r2SCAN with HSE06 band edges predicts that a B_C center in tetragonal Al2CS in I-42d, no. 122 has an emission FWHM at 300 K for hole capture in charge state -1 of 0.41 eV.